First-principles data

[r²SCAN] ScInGeO (No. 166): unit cell volume (hexagonal axes) = 448.5 Å³, number of formula units Z = 6
[MACE-MPA-0 (machine-learned potential)] TaNbFe4Ga2 (No. 166): unit cell volume (hexagonal axes) = 317.0 Å³, number of formula units Z = 3
[r²SCAN] RhVO4 (No. 65): unit cell volume (Z = 2) = 120.2 Å³
[r²SCAN+U] LiCo2F6 (No. 102): unit cell volume (Z = 2) = 194.9 Å³
[r²SCAN+rVV10] SnNb2O5 (No. 13): unit cell volume (80 atoms) = 1109 Å³
[GGA-PBEsol] AgAu2Al3In (No. 38): unit cell volume = 492.6 Å³, number of formula units Z = 4
[MACE-MPA-0 (machine-learned potential)] antiperovskite Sc3InC (No. 221): unit cell volume (Z = 1) = 93.62 Å³
[r²SCAN] Pb2HfSnO6 (C2/m): unit cell volume (Z = 2) = 273.9 Å³